Within r²SCAN+rVV10 with HSE06 band edges, a Rb antisite on the Li site in Rb₅LiO₂Te (P4/mmm, No. 123) is found to have a (+/0) charge transition level above the VBM of 0.63 eV and a (+/0) charge transition level below the CBM of 1.32 eV. In(001)/1L MoSSe (S side down) was studied in r²SCAN+rVV10 with HSE06 band edges (remark: this method failed a lab check: a barrier's change between two contacts, against spectra), where its electron injection barrier equals 0.267 eV and its hole injection barrier equals 1.68 eV. Within HSE06, a random substitutional alloy of CdₓSn₁₋ₓS (x = 0.875) (P6₃mc) (remark: The cell didn't keep the structure that is given, since its atoms moved up to 1.8 Å from their sites, so its values are those of a distorted form) is found to have a theoretical energy gap including spin-orbit interaction of 1.49 eV. RbMg₆(BF₄)F₁₂ (P2₁/m) was studied in r2SCAN, where its net magnetic moment μ equals 0.00 Bohr magnetons per atom. Within r2SCAN, strontium iridium palladium antimonide (Sr₂Ir₃PdSb₄) (P4̄m2) is found to have an avg. Bader vol. (Sr) of 18.6 Å3, an avg. Bader vol. (Ir) of 25.5 Å3, an avg. Bader vol. (Pd) of 21.1 Å3 and an avg. Bader vol. (Sb) of 22.5 Å3. ordered Mg₀.₅Zn₀.₅GeO₃ (C2/c) was studied in GW (G0W0@r²SCAN), where its theoretical bandgap energy equals 5.00 eV. C₂H₈N₄O₄Se (P1̄) was studied in r²SCAN+rVV10 shifted to the HSE06 gap, where its refractive index at 589 nm for light polarized at 32° to b equals 1.54, its refractive index at 589 nm in a direction 4° from the a axis equals 1.78 and its refractive index at 589 nm at 52° to the c axis equals 1.79. Within r2SCAN, Mg6PdAu2 (P-3m1) is found to have a nearest-neighbour Mg–Pd distance of 2.60 angstrom and a nearest-neighbour Mg–Au distance of 2.74 angstrom. RbPd2F5 (Imma) was studied in r2SCAN, where its E_hull equals 4 meV/atom, its cohesive energy of the solid equals 3.53 eV/atom and its mass density equals 5.03 g/cc. barium chromium phosphide (BaCr₂P₂) (I4/mmm) was studied in r2SCAN, where its occupation n_5p per Ba atom equals 6.0, its occupied Ba 5p band centre relative to E_F equals -13.73 eV, its occupation n_3d per Cr atom equals 5.1, its occupied Cr 3d band centre relative to E_F equals -2.07 eV, its occupation n_3p per P atom equals 4.2 and its occupied P 3p band centre relative to E_F equals -3.31 eV. Within r2SCAN, intermetallic Zr₃Sn (Cmcm) is found to have a 11 component of the elastic stiffness tensor in Voigt notation of 135 GPa, a 12 component of the elastic stiffness tensor in Voigt notation of 77.7 GPa, a 13 component of the elastic stiffness tensor in Voigt notation of 79.0 GPa, a 22 component of the elastic stiffness tensor in Voigt notation of 181 GPa, a 23 component of the elastic stiffness tensor in Voigt notation of 56.8 GPa and a 33 component of the elastic stiffness tensor in Voigt notation of 198 GPa. Within r2SCAN, manganese aluminum silicide (MnAl₂Si) (P6₃/mmc) is found to have an avg. Bader vol. (Mn) of 18.3 Å3, an avg. Bader vol. (Al) of 8.7 Å3 and an avg. Bader vol. (Si) of 18.8 Å3. Within r2SCAN, intermetallic NbNi₉Ga₂ (P4/mmm) is found to have a width of the hyperbolic frequency range of 0.00 eV and an interband ε_2 averaged over 800–2500 nm of 58. intermetallic V₄Cr₃Ga (P4/mmm) was studied in r2SCAN, where its 11 component of the elastic stiffness tensor in Voigt notation equals 195 GPa, its 12 component of the elastic stiffness tensor in Voigt notation equals 57.7 GPa, its 13 component of the elastic stiffness tensor in Voigt notation equals 44.0 GPa, its 33 component of the elastic stiffness tensor in Voigt notation equals 201 GPa, its 44 component of the elastic stiffness tensor in Voigt notation equals 66.1 GPa and its 66 component of the elastic stiffness tensor in Voigt notation equals 79.1 GPa. The point defect v(O) in Ba₂P₂TeO₉ (P1̄) (site 2i at 0.47 0.7 0.81) was studied in HSE06, where its (2+/+) charge transition level above the VBM equals 2.73 eV, its (2+/+) charge transition level below the CBM equals 2.43 eV, its (+/0) charge transition level above the VBM equals 2.78 eV and its (+/0) charge transition level below the CBM equals 2.38 eV. Within r2SCAN, manganese tantalum selenide (Mn₂TaSe₄) (P1̄) is found to have an occupation n_3d per Mn atom of 5.3, an occupied Mn 3d band centre relative to E_F of -3.38 eV, an occupation n_5d per Ta atom of 3.8, an occupation n_4p per Se atom of 4.7 and an occupied Se 4p band centre relative to E_F of -3.53 eV.